First-principles data

According to r2SCAN+D4, Cs3LiF4 in Pm-3m (remark: doubtful: it includes the strain energy of another functional's geometry) has an alloy formation enthalpy from the Fm-3m parent compounds LiF and CsF of 303.2 meV atom⁻¹.